Simulation summary

Calculations on YTiSi₂O₇ (C2, #5) with r2SCAN+U and HSE06 yield an optical permittivity ε_opt of 3.21, a vibrational part of the static dielectric constant of 6.52, an optical refractive index of 1.79, a birefringence of 0.053, a R (below Eg) of 0.080 and an optical polarizability of 13.2 Å³ per formula unit.
With r2SCAN meta-GGA, we obtain for K2NiF4-type Sr₂ZrO₄ an optical permittivity ε_opt of 3.88, an optical refractive index of 1.97, a birefringence of 0.026, a R (below Eg) of 0.107, an optical polarizability of 12.7 Å³ per formula unit and a maximum polar LO phonon wavenumber of 738 1/cm.
With HSE06 hybrid DFT, we obtain for K3HSe2O8 (C2/c) an optical permittivity ε_opt of 2.38, an optical refractive index of 1.54, a birefringence of 0.030, a R (below Eg) of 0.045 and an optical polarizability of 16.2 Å³ per formula unit.
Calculations on NaTa₃O₈ (Ibam, #72) with HSE06 hybrid DFT yield an optical permittivity ε_opt of 4.80, an optical refractive index of 2.19, a birefringence of 0.079, a R (below Eg) of 0.139 and an optical polarizability of 17.7 Å³ per formula unit.
Calculations on Ba2AgSb (Fm-3m) with r2SCAN and r2SCAN+rVV10 yield an optical permittivity ε_opt of 21.5, a vibrational part of the static dielectric constant of 12.8, an optical refractive index of 4.64, a birefringence of 0.000, a R (below Eg) of 0.417 and an optical polarizability of 29.3 Å³ per formula unit.
Calculations on Mn₂V₃O₈ (C2/m, #12) with HSE06 hybrid DFT yield an optical permittivity ε_opt of 5.22, an optical refractive index of 2.28, a birefringence of 0.415, a R (below Eg) of 0.153 and an optical polarizability of 19.9 Å³ per formula unit.
With r2SCAN meta-GGA, we obtain for BaPdV2O8 (P-3) an optical permittivity ε_opt of 5.25, a vibrational part of the static dielectric constant of 6.34, an optical refractive index of 2.29, a birefringence of 0.269, a R (below Eg) of 0.154 and an optical polarizability of 23.8 Å³ per formula unit.
Calculations on tetragonal LaOF with HSE06 hybrid DFT yield an optical permittivity ε_opt of 3.20, an optical refractive index of 1.79, a birefringence of 0.098, a R (below Eg) of 0.080 and an optical polarizability of 4.89 Å³ per formula unit.
Calculations on Ba₂Zn(BO₃)₂ (C2/m, #12) with r2SCAN meta-GGA yield an optical permittivity ε_opt of 3.42, a vibrational part of the static dielectric constant of 10.2, an optical refractive index of 1.85, a birefringence of 0.114, a R (below Eg) of 0.089 and an optical polarizability of 14.8 Å³ per formula unit.
With r2SCAN meta-GGA, we obtain for HfTi₂O₆ (C2/m, #12) (remark: has imaginary modes) an optical permittivity ε_opt of 5.36, an optical refractive index of 2.31, a birefringence of 0.151, a R (below Eg) of 0.157, an optical polarizability of 14.6 Å³ per formula unit and a maximum polar LO phonon wavenumber of 875 1/cm.
Calculations on SrCaCr(PO₄)₂ (P1̄, #2) with r2SCAN+U and HSE06 yield an optical permittivity ε_opt of 2.89, a vibrational part of the static dielectric constant of 5.50, an optical refractive index of 1.70, a birefringence of 0.046, a R (below Eg) of 0.067 and an optical polarizability of 15.2 Å³ per formula unit.
Calculations on CsCuO (Cmcm, #63) with r2SCAN and r2SCAN+rVV10 yield an optical permittivity ε_opt of 3.96, a vibrational part of the static dielectric constant of 4.98, an optical refractive index of 1.99, a birefringence of 0.580, a R (below Eg) of 0.109 and an optical polarizability of 8.95 Å³ per formula unit.
Calculations on LiMnTiO4 (C2/c) with HSE06, on the structure from r2SCAN yield an optical permittivity ε_opt of 4.39.
With r2SCAN and HSE06, we obtain for Sr2SnIrO6 (P21/c) an optical permittivity ε_opt of 5.06, a vibrational part of the static dielectric constant of 10.2, an optical refractive index of 2.25, a birefringence of 0.066, a R (below Eg) of 0.148 and an optical polarizability of 17.6 Å³ per formula unit.
With HSE06 hybrid DFT, we obtain for SrCaGeS₄ (P2₁/m, #11) an optical permittivity ε_opt of 4.54, an optical refractive index of 2.13, a birefringence of 0.017, a R (below Eg) of 0.130 and an optical polarizability of 21.9 Å³ per formula unit.
Calculations on KP (P212121) with HSE06 hybrid DFT yield an optical permittivity ε_opt of 5.45, an optical refractive index of 2.33, a birefringence of 0.577, a R (below Eg) of 0.160 and an optical polarizability of 7.76 Å³ per formula unit.